## (0001)-oriented Mg3Sb2 surface (#164), top layer half a layer of Mg, then Sb, from the bulk band edges
r²SCAN+rVV10 results
surface ionisation energy: 3.72 eV
experiment: Mg3Sb2 (P-3m1): surface ionisation energy = 3.8 eV (photoemission threshold)

## I4/mmm Bi2O2Te(103) on R-3m RbPrSe2(10-11)
r²SCAN+rVV10 results
interfacial work of separation: 0.77 J m⁻²
shortest nearest-neighbour distance across the interface: 2.32 Å

## MoCrGa8 (#221), double counting: fixed, bands: pbesol, kelvin: 600
PBEsol+DMFT at 600 K with a fixed double counting results
magnetic-ion share of the DMFT DOS at the gap edge where that share is smaller (0 if gapless or if a wide band sets the gap): 0.00 %

## spinel HgAl2S4
G0W0 with spin-orbit coupling results
calculated energy gap: 2.67 eV

## K2YNpO6 (#225)
r²SCAN shifted to the HSE06 gap + SOC results
lowest photon energy with direct absorption coefficient α_dir ≥ 10 μm⁻¹: 3.99 eV
direct absorption coefficient at 589 nm: 0.00 per μm
theoretical maximum power conversion efficiency of a 0.5 μm thick solar cell from direct absorption: 5.9 %

## Cu2CdSiSe3S (Cm), P on Si's site
r²SCAN with HSE06 band edges results
unpaired electron number in the q = +1 state: 0.00
unpaired electron number in the q = 0 state: 1
unpaired electron number in the q = -1 state: 0.00

## BaIrIn3 (#107)
r2SCAN results
principal component of the electric field gradient at the barium site: 6.97 ×10²¹ V/m²
(V_xx − V_yy)/V_zz at the Ba site: 0.00
Ba quadrupolar coupling constant C_Q (absolute value): 39.8 MHz
position of the highest-frequency peak in the barium NQR spectrum: 19.9 MHz

## Ba2MnNbS6 (Fm-3m)
HSE06 results
calculated energy gap: 0.00 eV

## AgC2O2 (#14)
r²SCAN+rVV10 results
effective mass of holes at 2° to the c-axis: 1.8 mₑ
m_h* along b: 3.3 mₑ
hole effective mass at 2° from the a* axis: 4.1 mₑ

## Sr3In2F12 (#127)
r2SCAN results
bulk elastic modulus: 74 GPa

## CaYAuSe3 (#62)
r2SCAN results
principal component of the electric field gradient at the calcium site: 1.49 ×10²¹ V/m²
(V_xx − V_yy)/V_zz at the Ca site: 0.76
Ca quadrupolar coupling constant C_Q (absolute value): 1.47 MHz
position of the highest-frequency peak in the calcium NQR spectrum: 0.295 MHz
principal component of the electric field gradient at the yttrium site: -1.08 ×10²¹ V/m²
(V_xx − V_yy)/V_zz at the Y site: 0.97

## BaZn2O3 (Immm), Ba vacancy, in the growth that favours it most
r²SCAN with HSE06 band edges results
energy of formation for net charge 0 with the electron chemical potential at the VBM: 3.44 eV
energy of formation for net charge -2 with the electron chemical potential at the VBM: 3.74 eV

## C8H2CdCl2O4 (#14)
r²SCAN+rVV10 results
hole DOS effective mass: 4.7 mₑ
effective DOS N_v (T = 300 K): 2.6e+20 cm⁻³
energy offset between the first and second valence bands: 0.00 eV

## Cs2NaZrOF5 (#107)
r²SCAN + SOC results
r2SCAN-calculated gap including spin-orbit effects: 5.48 eV

## KU2(PO4)3 (R-3c)
HSE06 results
calculated E_g^dir: 3.31 eV

## vacancy-ordered double perovskite Cs2TiCl6
r²SCAN+rVV10 and r²SCAN results
frequency ω of the strongest infrared-active mode: 326 cm^-1
infrared intensity I_IR of the strongest IR-active phonon: 1644 km/mol
total infrared absorption intensity: 1946 km/mol
highest polar LO phonon frequency: 376 cm^-1

## FeB-type HfSi (Pnma), electrons
r²SCAN + SOC results
remark: The undoped crystal's own electrons and holes change the coefficient by 10 μV/K or more up to 10²¹ per cm³ at 300 K, up to 10²¹ at 600 K and up to 10²¹ at 900 K, and the second set's often at heavier doping and lower temperature too. Those values hang on the overlap, and on giving electrons and holes the same relaxation time. HSE06 gives these bands no gap
(S²σ/τ)_max at T = 300 K: 6.4 ×10¹⁰ W/(m K² s)
(S²σ/τ)_max at T = 600 K: 20 ×10¹⁰ W/(m K² s)
(S²σ/τ)_max at T = 900 K: 30 ×10¹⁰ W/(m K² s)

## K2ScNpS4 (#10)
r²SCAN+rVV10 results
hull distance: 22 meV/atom
atomization energy per atom: 4.89 eV atom⁻¹
crystallographic density D_x: 4.08 g/cc
formation energy per atom including spin-orbit coupling: -1.936 eV atom⁻¹

## amorphous Ge14Te36S25Se25
r²SCAN+rVV10 results
remark: a learned potential made the glass; this method failed its lab check; its conductivities tend to be low
κ_AF at 100 K: 0.121 W/(m K)
κ_AF at 150 K: 0.127 W/(m K)
κ_AF at 200 K: 0.129 W/(m K)
κ_AF at 250 K: 0.131 W/(m K)
κ_AF at 400 K: 0.132 W/(m K)
κ_AF at 500 K: 0.132 W/(m K)

## In4HgSeTe2 (P2/m)
BEEF-vdW results
average DOS within approximately ±0.4 eV of the Fermi level: 0.386 states/eV per atom

## monoclinic HfO2, V_O–V_O center
HSE06 results
complex binding energy (Fermi level at the host's own trapped hole's level, isolated defects minus complex): -0.88 eV
complex binding energy (E_F at midgap, isolated defects minus complex): -0.88 eV
complex binding energy (E_F at the CBM, isolated defects minus complex): 0.48 eV
complex binding energy (neutral defects, isolated defects minus complex): 0.07 eV

## GeSbTe3 (#160)
LDA results
volume per atom: 28.9 Å³ per atom

## BaLa2Pt (R3m)
MACE-MPA-0 (machine-learned potential) results
bulk elastic modulus: 20 GPa

## LiInTe2 (#164)
LDA results
elastic stiffness constant C44: 12.18 GPa
Poisson's ratio (Voigt–Reuss–Hill average): 0.326
longitudinal wave speed c_L in a polycrystal: 3.120 km s⁻¹
aggregate shear-wave velocity V_S: 1.585 km s⁻¹
Debye temperature derived from elastic moduli: 179.8 K